DFT results

monoclinic As₃Ba₂Cd₂ (C2/m), electron carriers; r2SCAN+SOC (remark: The undoped crystal's own electrons and holes change the coefficient by 10 μV/K or more up to 10¹⁹ per cm³ at 600 K and up to 10¹⁹ at 900 K, and the second set's often at heavier doping and lower temperature too. Those values hang on the gap, and on giving electrons and holes the same relaxation time. r2SCAN usually makes a gap too narrow. HSE06 gives these bands a gap of 0.65 eV); thermopower S with 1e+18 carriers/cm³ at 900 K: -40 μV/K; thermopower S with 1e+19 carriers/cm³ at 900 K: -150 μV/K; thermopower S with 1e+20 carriers/cm³ at 900 K: -170 μV/K; thermopower S with 1e+21 carriers/cm³ at 900 K: -39 μV/K
tetragonal CuTiZn₆ (P4/mmm); r2SCAN; magnetisation μ0M: 0.032 T; spin polarisation at the Fermi level: -3 %
triclinic Cd₃Hg₂Se₆Zn (P1); Stillinger-Weber (force field); bulk elastic modulus: 55 GPa
rhombohedral Ac₂H₄Se (R3̄m); r2SCAN; principal EFG component Vzz at the Ac site: 12.8 ×10²¹ V/m²; electric field gradient asymmetry η at the actinium nucleus: 0.00; principal EFG component Vzz at the Se site: 0.59 ×10²¹ V/m²; electric field gradient asymmetry η at the selenium nucleus: 0.00
rhombohedral In₃N₇Sc₄ (R3̄m); HSE06 (remark: doubtful: it includes the strain energy of another functional's geometry); ΔEf: -1.07 eV per atom
BaSr2O3 (P-3m1), F on O's site, site 2d at 1/3 2/3 0.82; HSE06 (remark: further charges may be stable); (0/1+) CTL above the VBM: 4.14 eV; (0/1+) CTL below the CBM: 0.01 eV
tetragonal InPd₁₄Zr (P4/mmm); r2SCAN; lattice parameter along the a axis: 5.613 angstrom; unit-cell parameter c: 7.861 angstrom
Mg3Cu8Zn (R3m); r2SCAN; optical absorption per unit volume of a small spherical particle in water between 400 and 700 nm: 23 μm²/μm³; optical absorption per unit volume of a small spherical particle in water between 700 and 1350 nm: 1.4 μm²/μm³
monoclinic B₆Fe₄O₁₂S (Cm); HSE06; theoretical energy gap: 3.55 eV
amorphous Si4O5N2, H on N's site, mean over sites; HSE06 (remark: this method missed its lab check in oxides; a learned potential made the glass; HSE06 spreads holes too much in silica; often inside a band); +1 → +2 charge transition level above the valence band top, atoms fixed in the relaxed structure of charge state +1: -0.45 eV; EC − Et, vertical transition +1 → +2: 5.81 eV
Cu(111)/LiYF₄(112) (scheelite type) interface; r2SCAN+rVV10 (remark: this method failed a lab check: a work of adhesion's change between two substrates); reversible work per unit area to separate the interface into two free surfaces: 0.44 J m⁻²; work of adhesion (lesser of the work of separation and twice the metal surface energy): 0.44 J m⁻²; angle of contact: 140 deg
orthorhombic Br₇Pu₂Rb (Cmmm); r2SCAN+rVV10; volume per atom: 37.8 Å³ per atom
orthorhombic AgBiF₂S (Cmcm); r2SCAN+SOC; r²SCAN bandgap including SOC: 2.15 eV
orthorhombic ordered Zr₀.₂₅Ti₀.₇₅C (Cmmm); r2SCAN; volume per atom: 10.9 Å³ per atom
orthorhombic Co₂IrMo₂Pt₃ (Pmm2); v2-sregTM; density of states N(E) averaged over approximately EF ± 0.2 eV: 0.727 states/eV per atom; DOS spin polarization near EF: 12.34 %; largest local spin magnetic moment μ_spin: 1.931 μ_B
ferroelectric orthorhombic ZrO₂(100)/AgTcO₄(001) heterostructure; r2SCAN+rVV10 with HSE06 band edges; barrier height for holes going from ZrO₂ to AgTcO₄: -0.327 eV; barrier height for electrons going from AgTcO₄ to ZrO₂: 2.66 eV
tetragonal La₂MgY (P4mm), -0.8% isotropic strain within the (001) plane; MACE-MPA-0 (machine-learned potential); volume per atom: 32.5 Å³ per atom
tetragonal Au₃Ba₂Ge₄Pt (P4̄m2); r2SCAN; optical absorption per unit volume of a small spherical particle in water between 400 and 700 nm: 22 μm²/μm³; optical absorption per unit volume of a small spherical particle in water between 700 and 1350 nm: 6.7 μm²/μm³
cubic F₆SbSn (Fm3̄m); r2SCAN; number of 5s electrons per tin atom in filled states: 1.2; occupied Sn 5s band center relative to the Fermi level: -4.90 eV; number of 5p electrons per tin atom in filled states: 0.7; occupied Sn 5p band center relative to the Fermi level: -6.99 eV; number of 5s electrons per antimony atom in filled states: 1.8; occupied Sb 5s band center relative to the Fermi level: -7.45 eV
orthorhombic Nd₅Te₂Tl₂ (Cmce); r2SCAN+rVV10; density: 8.25 g/cm^3; energy relative to competing phases: 5 meV per atom; electronic DOS g(EF): 0.61 per eV per atom
monoclinic H₉PSi₃ (P2₁/c); r2SCAN+rVV10; CB effective mass me* at 18° from the a* direction: 0.95 m_e; electron effective mass along b: 1.6 m_e; effective mass mn* for electrons 18° away from the c axis: 3.2 m_e
monoclinic SScSe (C2/m), electron carriers; r2SCAN+SOC (remark: The undoped crystal's own electrons and holes change the coefficient by 10 μV/K or more up to 10¹⁹ per cm³ at 600 K and up to 10²⁰ at 900 K, and the second set's often at heavier doping and lower temperature too. Those values hang on the gap, and on giving electrons and holes the same relaxation time. r2SCAN usually makes a gap too narrow. HSE06 gives these bands a gap of 0.89 eV); thermopower S with 1e+18 carriers/cm³ at 600 K: -79 μV/K; thermopower S with 1e+19 carriers/cm³ at 600 K: -321 μV/K; thermopower S with 1e+20 carriers/cm³ at 600 K: -196 μV/K; thermopower S with 1e+21 carriers/cm³ at 600 K: -65 μV/K
monoclinic Co₃Mn₅O₁₆ (Cm); r2SCAN+U; number of 3d electrons per cobalt atom in filled states: 6.9; occupied Co 3d band centre relative to the VBM: -3.44 eV; number of 3d electrons per manganese atom in filled states: 4.8; occupied Mn 3d band centre relative to the VBM: -3.92 eV; number of 2p electrons per oxygen atom in filled states: 4.8; occupied O 2p band centre relative to the VBM: -3.05 eV
orthorhombic Nb₄TaTi₃ (Immm); r2SCAN; C11: 190 GPa; C12: 138 GPa; C13: 106 GPa; C22: 183 GPa; C23: 130 GPa; C33: 201 GPa
KMgCuSe2 (P2/c), at 6 GPa; r2SCAN; volume per atom: 21.9 Å³ per atom
tetragonal O₄PtSn (I4₁md); r2SCAN (remark: without LO-TO splitting); highest phonon wavenumber at q = 0 (without LO–TO splitting): 787 cm^-1
hexagonal CSb₃Zr₅ (P6₃/mcm); r2SCAN; reflectivity (450 nm): 50 %; reflectivity (550 nm): 49 %; reflectivity (633 nm): 52 %; reflectivity (650 nm): 52 %
C6H9NO6 (Cc); r2SCAN+rVV10 shifted to the HSE06 gap; direct absorption edge (α = 1 μm⁻¹): 6.96 eV; theoretical absorption onset relative to the band gap: 0.27 eV; direct absorption edge (α = 10 μm⁻¹): 7.67 eV; α_dir(589 nm): 0.00 per μm; maximum theoretical PV efficiency for a 0.5-micrometer-thick absorber (direct absorption only): 0.0 %
BaSrTiS4 (P21/m), S vacancy, site 2e at 0.92 0.25 0.64; r2SCAN+rVV10 with HSE06 band edges (remark: further charges may be stable); ZPL energy for hole capture by the +1 charge state: 2.30 eV; Franck–Condon shift for hole capture at charge +1: 0.47 eV; mean phonon energy Eph for capture of a hole by the +1 charge state: 38 meV; lower bound on the Huang–Rhys factor S for hole capture in charge state +1: 12.5; crossing-point barrier for nonradiative multiphonon hole capture by the center in charge state +1: 1.76 eV; emission peak energy for radiative hole capture in charge state +1: 1.82 eV
monoclinic I₂PtTe (P2₁/m); r2SCAN+rVV10; ΔEf: -0.26 eV per atom
Zn4TeS3 (I-42m); r2SCAN+rVV10; density: 4.73 g/cm^3; energy relative to competing phases: 40 meV per atom; atomisation energy per atom: 3.13 eV per atom
rhombohedral AuSn₂ (R3̄m); r2SCAN; C11: 92.7 GPa; C12: 74.0 GPa; C13: 61.0 GPa; C33: 77.2 GPa; C44: 20.7 GPa; C14: -3.8 GPa